First-principles data

## MnGa2 (P4/mmm, tetragonal)
r2SCAN meta-GGA results
shear modulus: 47 GPa
Young's modulus: 116 GPa

## Ag3CuF8 (R-3m, rhombohedral), 300 K
r2SCAN meta-GGA results
frequency below which heat is carried (50%): 54 cm-1
frequency below which heat is carried (90%): 218 cm-1

## Nb2PdAu (Cmmm, orthorhombic)
r2SCAN meta-GGA results
shear modulus: 83.6 GPa
Young's modulus: 220 GPa
Poisson ratio: 0.32
density: 12.2 g/cm³
hydrostatic bulk modulus: 200 GPa
universal anisotropy index: 1.8

## Fe2CoPtN (P4/mmm, tetragonal)
r2SCAN meta-GGA results
interband ε2 (3 eV): 15
interband ε2 (5 eV): 12

## YV2Ge2 (I4/mmm, tetragonal)
DFT-LDA results
lowest optical phonon at the zone centre (negative if imaginary): 131.6 cm⁻¹

## Eu7Cl2F12 (P-6), at 300 K
r2SCAN meta-GGA results
median free path (heat carriers): 15 nm
median speed (heat carriers): 2.1 km/s
median lifetime (heat carriers): 6.5 ps

## Ni3MnS4 (P-43m, cubic)
r2SCAN meta-GGA results
density: 4.41 g/cm³

## ordered GeSe0.5S0.5 (P2_1/m, monoclinic)
HSE06 hybrid DFT results
computed layer band gap: 2.21 eV

## cubic Sc4C3(100) grown on cubic Bi12GeO20(100)
r2SCAN+rVV10 with HSE06 band edges results
valence offset (film less substrate): 2.80 eV

## non-crystalline Ta0.58Zr0.42O2.29
r2SCAN+rVV10 results
remark: a learned potential made the glass
harmonic heat capacity (100 K): 0.142 J/(g K)
harmonic heat capacity (150 K): 0.212 J/(g K)
harmonic heat capacity (200 K): 0.267 J/(g K)
harmonic heat capacity (250 K): 0.309 J/(g K)
harmonic heat capacity (300 K): 0.339 J/(g K)
harmonic heat capacity (400 K): 0.379 J/(g K)

## amorphous Sb19Ge12Se41Te28
r2SCAN+rVV10 results
remark: a learned potential made the glass
harmonic heat capacity (500 K): 0.246 J/(g K)
harmonic heat capacity (600 K): 0.247 J/(g K)

## Ca3CuON2 (P4/mmm, tetragonal)
r2SCAN meta-GGA results
log moment slope with log volume: 0.05
hydrostatic bulk modulus: 98.4 GPa

## Mo6AlPt (P-4m2, tetragonal), periodic 2/2 multilayer
r2SCAN meta-GGA results
density: 10.77 g/cm³
mean distance to the nearest neighbour: 2.540 Å
lattice constant a: 4.971 Å
lattice constant c: 9.957 Å
mean distance from Al to its 12 nearest neighbours: 2.772 Å
mean distance from Pt to its 12 nearest neighbours: 2.789 Å

## GdF3 (Pnma)
HSE06 hybrid DFT results
computed band gap: 9.69 eV
experiment: GdF3 (Pnma): band gap = 11.0 eV (film)

## alpha-lithium nitridoborate, n-type carriers
HSE06+SOC results
Seebeck coefficient at 300 K (doping 1e+18 per cm³): -549 μV/K
Seebeck coefficient at 300 K (doping 1e+19 per cm³): -352 μV/K
Seebeck coefficient at 300 K (doping 1e+20 per cm³): -166 μV/K
Seebeck coefficient at 300 K (doping 1e+21 per cm³): -44 μV/K

## CuAl3As2Se2 (P-4m2, tetragonal), Fe_Cu
r2SCAN with HSE06 band edges results
transition level above valence band (+1/0): 1.26 eV
transition level below conduction band (+1/0): 0.77 eV